Task: estimate the r²SCAN result for La2ZrIrP2O2 [P-4m2].
Answer: spectral position of the reflectivity minimum 580 nm and reflectivity at the dip wavelength 24 %